DFT results

HSE06 predicts that Ba₃Hf₂TiO₉ (space group P-3m1, trigonal) has a computed minimum direct band gap of 4.37 eV, a computed electronic band gap Eg with SOC included of 4.18 eV and a computed minimum direct band gap with spin-orbit coupling of 4.27 eV.
r²SCAN predicts that Mg₅HfPt₆ (space group Cmmm, orthorhombic) has an elastic constant C11 of 209 GPa, an elastic constant C12 of 99.1 GPa, an elastic constant C13 of 122 GPa, an elastic constant C22 of 214 GPa, an elastic constant C23 of 121 GPa and an elastic constant C33 of 184 GPa.
r2SCAN+rVV10 predicts that CsAlGeSe₃ (space group Cmcm, orthorhombic) has a VB1–VB2 splitting of 0.74 eV.
r²SCAN predicts that VNi₆Cu₂ (space group P-62m, hexagonal) has an average V Bader charge of 0.97 e, an average Ni Bader charge of -0.16 e and an average Cu Bader charge of 0.01 e.
r²SCAN gives the (010) surface of BaP8 (space group P-1) (ending in P over BaP2) a surface relaxation Δz of the outer P atoms (relative to the slab center, outward positive) of 0.16 angstrom.
PBEsol predicts that LiIn₃P₂Se₂ (space group P-4m2, tetragonal) has a second-order elastic constant C13 of 34.67 GPa, a second-order elastic constant C33 of 55.85 GPa, a second-order elastic constant C44 of 23.04 GPa, a Poisson's ratio from the Hill-averaged bulk and shear moduli of 0.305, a polycrystalline P-wave velocity of 3.969 km/s and a transverse sound velocity vt of the polycrystalline aggregate of 2.100 km/s.
r²SCAN predicts that Ba8Au5 (space group C2/m) has an average volume per atom of 45.9 Å3/atom.
r2SCAN+rVV10 with HSE06 band edges predicts that a TiO₂(112) (I4₁/amd)/AlAs(110) heterostructure has a valence band offset of TiO₂ with respect to AlAs of -3.13 eV and a conduction band offset of TiO₂ with respect to AlAs of -1.52 eV.